Calculated properties

Within HSE, Ga4SnO8 (C2/m) is found to have a net magnetization of 0.0 μB/atom.

In6CdZn2W3 (Fmmm, no. 69) was studied in WC (remark: doubtful: it includes the strain energy of another functional's geometry), where its formation energy per atom equals 0.4 eV per atom.

The (10-14) surface of Li16Ta2ON8 (R-3) (ending in Li2N over Li, from the bulk band edges) was studied in HSE, where its E_vac − E_VBM equals 4.5 eV.

AgPd3La4 (Pmm2, no. 25) was studied in r²SCAN, where its formation energy per atom equals -0.7 eV per atom.

Zr2P2O (C2/m, no. 12) was studied in MACE-MPA-0 (machine-learned potential), where its lowest zone-center optical phonon frequency (negative if imaginary) equals 82.56 cm-1.

InGeSe (R-3m, no. 166) was studied in r2SCAN+rVV10, where its crystallographic density D_x equals 5.41 g cm⁻³, its signed distance to the hull of all other phases (positive above) equals 6 meV per atom and its cohesive energy equals 3.57 eV per atom.

Within r²SCAN, Mg5Zn4 (P63/mcm) is found to have a zinc 3d occupation number per atom of 10 and a Zn 3d-band center vs. E_F (occupied states) of -7.65 eV.

C6H5IN2O2 (P-1) was studied in r2SCAN+rVV10, where its shear modulus of elasticity equals 6.2 GPa, its Young's modulus of elasticity equals 16.5 GPa, its lateral contraction ratio ν equals 0.32, its crystallographic density D_x equals 2.42 g cm⁻³, its K equals 13.7 GPa and its universal anisotropy index A^U equals 7.1.

Within HSE, the Mg_Ga-v_N complex in wurtzite GaN (remark: shallow levels aren't counted) is found to have a highest thermodynamically stable charge state of 2 e and a lowest stable charge state of 0 e.

ScLa3Sr3Te8 (R-3m, no. 166) was studied in r2SCAN+rVV10, where its intraband plasma frequency equals 2.50 eV, its root-mean-square Fermi velocity equals 4.89 ×10⁵ m/s, its λ × ρ_0 equals 39.0 ×10⁻¹⁶ Ω m², its ħω_p,min equals 2.39 eV, its Drude plasma energy (maximum over directions) equals 2.55 eV and its resistivity × MFP along the best axis equals 38.1 ×10⁻¹⁶ Ω m².

Within r2SCAN+U+rVV10, Rb2MnCl4 (I4/mmm) is found to have a mean onsite force constant of the rubidium atoms of 26 N/m, a mean onsite force constant of the manganese atoms of 92 N/m and a mean onsite force constant of the chlorine atoms of 51 N/m.

CoMn2 (Imma, no. 74) was studied in r²SCAN, where its bulk modulus equals 123 GPa.